Nb2Co2AlSb in I-42d
functional: DFT-r2SCAN
basal-plane hole effective mass: 0.50 m_e
hole eff. mass (c direction): 1.8 m_e